Calculated properties

With r²SCAN+rVV10, we obtain for BaPd(010) on top of Ga3PO7(11-20) (remark: this method failed a lab check: work of separation) an ideal work of separation (W_sep) of 2.57 J/m2.
With r²SCAN+rVV10, we obtain for MgGeO3(110) on top of Ca2SnO4(111) an ideal work of separation (W_sep) of 1.47 J/m2, a shortest film–substrate distance of 1.94 Å and an interface dipole (ID) of 1.74 eV.
Calculations on P63/mmc Ti3AlC2(0001) on Fm-3m TiN(100) with r²SCAN+rVV10 yield an ideal work of separation (W_sep) of 2.93 J/m2, a shortest film–substrate distance of 2.16 Å and a ΔΦ (Ti3AlC2 relative to TiN) of 2.01 eV.
With r²SCAN+rVV10, we obtain for In(001) on top of LaSb(100) an ideal work of separation (W_sep) of 0.890 J/m2, a shortest film–substrate distance of 3.53 Å and a ΔΦ (In relative to LaSb) of 0.198 eV.